Computed values

Q: What does r2SCAN + spin-orbit coupling give for orthorhombic Ba2SrCaSb2O (space group Immm, no. 71) (remark: The undoped crystal's own electrons and holes change the coefficient by 10 μV/K or more up to 10¹⁹ per cm³ at 900 K, and the second set's often at heavier doping and lower temperature too. Those values hang on the gap, and on giving electrons and holes the same relaxation time. r2SCAN usually makes a gap too narrow. HSE06 gives these bands a gap of 0.76 eV)?
A: The undoped Seebeck coefficient (300 K) is -57 μV/K, the undoped Seebeck coefficient (600 K) is -39 μV/K and the undoped Seebeck coefficient (900 K) is -43 μV/K.

Q: What does r2SCAN give for rhombohedral Zr2Au3In2 (space group R-3m, no. 166)?
A: The density is 11.02 g/cm³, the mean distance to the nearest neighbour is 2.855 Å, the lattice constant a is 4.592 Å, the lattice constant c is 24.83 Å and the mean distance from the Au site to its first shell of neighbours is 3.096 Å.

Q: What does r2SCAN+rVV10 give for monoclinic Ba3CuAu (space group C2/m, no. 12)?
A: The layer spacing in the crystal is 7.50 Å and the shortest contact between layers is 4.13 Å.

Task: estimate the r2SCAN+rVV10 shifted to the HSE06 gap result for triclinic Na2CeCuCl8 (space group P-1, no. 2).
Answer: refractive index at long wavelengths 1.87, electronic permittivity 3.51, refractive index at 589 nm 2.00, birefringence at long wavelengths 0.180, birefringence at 589 nm 0.262 and onset of direct absorption at 1 per μm 2.50 eV

Task: estimate the r2SCAN + spin-orbit coupling result for electrons in SrBi2Ta2O9 (space group Aea2).
Answer: Seebeck coefficient at 900 K (doping 1e+18 per cm³) -627 μV/K, Seebeck coefficient at 900 K (doping 1e+19 per cm³) -430 μV/K, Seebeck coefficient at 900 K (doping 1e+20 per cm³) -241 μV/K and Seebeck coefficient at 900 K (doping 1e+21 per cm³) -93 μV/K

Task: estimate the r2SCAN+rVV10 result for monoclinic Ti(SO4)2 (space group C2/m, no. 12).
Answer: quadrupole coupling size (S) 8.58 MHz and highest NQR line (S) 4.31 MHz

Q: What does r2SCAN give for tetragonal Al2MoO6 (space group P42/mnm, no. 136) (at T = 600 K)?
A: The lattice thermal conductivity within one 100 nm grain (a) is 4.8 W/(m K), the lattice thermal conductivity within one 100 nm grain (b) is 4.8 W/(m K) and the lattice thermal conductivity within one 100 nm grain (c) is 4.1 W/(m K).

Task: estimate the HISS result for monoclinic CuZnS2O8 (space group C2/m, no. 12) (+2.25% biaxial strain in (001), no Poisson relaxation).
Answer: largest spin moment on one atom 0.846 μB

Task: estimate the r2SCAN result for the 193Ir Mössbauer spectrum of cubic BaIrAl3 (space group Pm-3m, no. 221).
Answer: isomer shift against Ir metal (Ir) 0.61 mm/s and quadrupole splitting (Ir) 0.00 mm/s

Q: What does r2SCAN+rVV10 give for amorphous Si0.54B0.4Li0.06O1.71 (remark: a learned potential made the glass; this method failed its lab check; its conductivities tend to be low)?
A: The Allen-Feldman thermal conductivity (600 K) is 1.01 W/(m K).

Task: estimate the dielectric-dependent PBE0 result for the GaN–a-La0.6Al0.4O1.5 interface (remark: a learned potential made the glass).
Answer: calculated insulator gap 5.968 eV

Task: estimate the r2SCAN result for Mg3Zn2In (space group P4/mmm).
Answer: wavelength (dip in reflectance) 600 nm and reflectance (dip in reflectance) 74 %

Q: What does PBEsol give for orthorhombic ZrSn2C3 (space group Imm2, no. 44)?
A: The volume is 16.1 Å³ per atom.

Q: What does r2SCAN give for monoclinic Ba2PuNbO6 (space group C2/m, no. 12)?
A: The net moment is 0.50 μB per atom.

Task: estimate the r2SCAN result for the (311) surface of half-Heusler VRuSb (Ru-terminated, with Sb beneath and, on the other side, V-terminated, with Sb beneath).
Answer: mean surface energy 1.67 J/m² and mean tensile surface stress averaged over directions 0.7 N/m

Q: What does r2SCAN+U give for triclinic Na4CoO4 (space group P-1, no. 2)?
A: The Curie Weiss temperature is -43 K.